Calculated properties

With r²SCAN+rVV10, we obtain for HfTeSe [C2/m] (at 300 K) an upper cut-off frequency enclosing 50% of the integrated spectral thermal conductivity κ(ω) of 36 cm^-1 and an upper cut-off frequency enclosing 90% of the integrated spectral thermal conductivity κ(ω) of 87 cm^-1.
With DFT-r2SCAN, we obtain for Co<sub>5</sub>In [Cmmm] an electronic density of states at the Fermi level N(E<sub>F</sub>) of 0.85 per eV per atom.
With DFT-HSE06, we obtain for BaNi(CO<sub>3</sub>)<sub>2</sub> [R-3m] a computed direct gap E<sub>g</sub>^dir of 5.06 eV.
With DFT-r2SCAN, we obtain for PdGa<sub>6</sub> [Cmcm] a Pd 4d orbital occupancy per atom of 9.2, an E<sub>F</sub>-referenced center of mass of the occupied Pd 4d partial DOS of -3.95 eV, a Ga 4s orbital occupancy per atom of 1.1, an E<sub>F</sub>-referenced center of mass of the occupied Ga 4s partial DOS of -6.14 eV, a Ga 4p orbital occupancy per atom of 1.9 and an E<sub>F</sub>-referenced center of mass of the occupied Ga 4p partial DOS of -4.15 eV.